DFT results

formula  space group  method  result
lanthanum yttrium copper telluride (La₂YCuTe₅)  Cmc2₁, #36  r2SCAN+rVV10  hole effective mass along a 0.24 m0; hole eff. mass (c direction) 0.77 m0; m_h* along b 1.1 m0
Mg5MnSe6  C2/m  DFT (r2SCAN)  m_h at 13° to the (100) plane normal 1.2 m0; m_h* along b 1.8 m0; effective hole mass along a direction tilted 13° from the c axis 1.8 m0
potassium sodium copper bromide (KNa₂CuBr₄)  Cmcm, #63  r2SCAN+rVV10  hole effective mass along a 1.1 m0; hole eff. mass (c direction) 19 m0
sodium neptunium chloride (NaNpCl₆)  C2/m, #12  r2SCAN+rVV10  hole eff. mass (c direction) 3.9 m0; m_h* along b 7.0 m0; effective hole mass m_h along the reciprocal axis a* 23 m0
C₁₅H₁₉NO  P1̄, #2  r2SCAN+rVV10  hole effective mass at 2 degrees from the crystallographic a direction 2.4 m0; effective hole mass 9° away from the [011̄] direction 20 m0; effective mass of holes at 26° to the ac-plane normal 31 m0
plutonium(V) fluoride (PuF₅)  I4/m, #87  r2SCAN+rVV10  basal-plane hole effective mass 38 m0
potassium sodium cobalt oxide (KNa₂CoO₄)  I4̄2m, #121  r2SCAN+U  basal-plane hole effective mass 9.0 m0
Cu₆La₂Sr₂Ba₂O₁₃  Fmm2, #42  DFT (r2SCAN)  hole effective mass along a 0.56 m0; m_h* along b 0.77 m0; hole eff. mass (c direction) 28 m0
C₁₂H₈N₂O₄S₂  C2/c, #15  r2SCAN+rVV10  effective hole mass 12° away from the [101] direction 11 m0; effective hole mass 20° away from the [101̄] direction 14 m0; m_h* along b 18 m0
NaZr2V3O12  R-3c  DFT (r2SCAN)  basal-plane hole effective mass 1.9 m0; hole eff. mass (c direction) 6.4 m0
SnIn₂TeO₈  Cmmm, #65  DFT (r2SCAN)  hole effective mass along a 1.3 m0; hole eff. mass (c direction) 2.1 m0; m_h* along b 2.4 m0
lithium neptunium vanadium sulfide (Li₂Np₂VS₆)  C2/m, #12  DFT (r2SCAN)  m_h* along b 4.0 m0; effective hole mass 14° away from the [101̄] direction 4.4 m0; effective hole mass 16° away from the [101] direction 12 m0